According to AMSET (r2SCAN's bands fitted to HSE06's, without spin-orbit coupling), LiZn4GaO6 (C222) (temperature: 300, bands: hse06, carriers: electrons, doping: 19) has a ratio of POP to total scattering rate for electrons in the pristine crystal at T = 300 K of 71 %, an electron POP scattering rate at 300 K (undoped crystal) of 22.1 per ps, a thermoelectric power from AMSET for 10¹⁹ electrons/cm³ at 300 K of -138 μV K⁻¹ and an n-type power factor anisotropy at 300 K (AMSET, best-axis peak over worst-axis value at the same doping) of 1.